Within GFN1-xTB (tight binding), tetragonal GeSi2 (space group I-4m2) is found to have a unit-cell volume (Z = 4) of 272.9 Å³.
beta-MoB2 (space group R-3m) was studied in r²SCAN, where its unit cell volume (hexagonal axes) equals 164.2 Å³ and its number of atoms in the cell equals 18.
ScTeI (space group P21/m) was studied in r²SCAN+D4, where its conventional cell volume (Z = 2) equals 203.5 Å³.
monoclinic ZrTiAs2Se2 (space group C2/m) was studied in r²SCAN, where its cell volume equals 465.4 Å³ and its number of atoms in the cell equals 24.